First-principles data

[r2SCAN] hexagonal Pd2BiSb (space group P-6m2): width of the spectral range with hyperbolic behavior = 0.00 eV, C* = 8, color coordinate L* = 86, a* (redness/greenness) = 0.00, color coordinate b* = 8, lowest plasma energy ħω_p over all polarisations = 6.61 eV
[r2SCAN] tetragonal W5SiB2 (space group I4/mcm): width of the spectral range with hyperbolic behavior = 0.00 eV, C* = 14, color coordinate L* = 84, a* (redness/greenness) = 0.00, color coordinate b* = 14, lowest plasma energy ħω_p over all polarisations = 5.15 eV